Calculated properties

Task: estimate the HSE06+D3 result for ordered Sr0.5Ca0.5I2 (P2/m) (+2% biaxial strain in the (100) plane).
Answer: longest I–neighbour distance in the first coordination sphere 3.303 Å and out-of-plane strain ε⊥ for the (100) orientation -1.766 %